Computed values

According to r2SCAN+rVV10, spinel Y2MgTe4 (calculated at 300 K) has a frequency below which phonons contribute 50% of κL of 27 cm^-1 and a frequency below which phonons contribute 90% of κL of 76 cm^-1.
According to DFT (r2SCAN), MgAl2O4 [P3m1] (at 300 K) has a frequency below which phonons contribute 50% of κL of 111 cm^-1 and a frequency below which phonons contribute 90% of κL of 198 cm^-1.
At the DFT (r2SCAN) level, Y2Be2SiO7 [P-421m] (calculated at 600 K) shows a frequency below which phonons contribute 50% of κL of 74 cm^-1 and a frequency below which phonons contribute 90% of κL of 326 cm^-1.
At the r2SCAN+rVV10 level, Gd2NBr3 [P-1] (at 300 K) shows a frequency below which phonons contribute 50% of κL of 26 cm^-1 and a frequency below which phonons contribute 90% of κL of 440 cm^-1.
According to DFT (r2SCAN), D019 MoCo3 [P63/mmc] (calculated at 300 K) has a frequency below which phonons contribute 50% of κL of 155 cm^-1 and a frequency below which phonons contribute 90% of κL of 226 cm^-1.
At the DFT (r2SCAN) level, BiCu3S4 [I-42m] (calculated at 300 K) shows a frequency below which phonons contribute 50% of κL of 34 cm^-1 and a frequency below which phonons contribute 90% of κL of 96 cm^-1.
At the DFT (r2SCAN) level, La3BeAlS7 [P63] (at 600 K) shows a frequency below which phonons contribute 50% of κL of 37 cm^-1 and a frequency below which phonons contribute 90% of κL of 166 cm^-1.
At the r2SCAN+U level, LaUO2Cl2 [P4mm] (at 600 K) shows a frequency below which phonons contribute 50% of κL of 67 cm^-1 and a frequency below which phonons contribute 90% of κL of 363 cm^-1.
At the r2SCAN+rVV10 level, La4N2S3 [C2/m] (calculated at 300 K) shows a frequency below which phonons contribute 50% of κL of 54 cm^-1 and a frequency below which phonons contribute 90% of κL of 111 cm^-1.
At the DFT (r2SCAN) level, clinopyroxene CaZnGe2O6 (calculated at 600 K) shows a frequency below which phonons contribute 50% of κL of 66 cm^-1 and a frequency below which phonons contribute 90% of κL of 255 cm^-1.
According to r2SCAN+rVV10, MgInAlTe4 [I-4] (calculated at 600 K) has a frequency below which phonons contribute 50% of κL of 29 cm^-1 and a frequency below which phonons contribute 90% of κL of 66 cm^-1.
At the r2SCAN+rVV10 level, BaAu2SnSeS3 [P1] (calculated at 300 K) shows a frequency below which phonons contribute 50% of κL of 26 cm^-1 and a frequency below which phonons contribute 90% of κL of 68 cm^-1.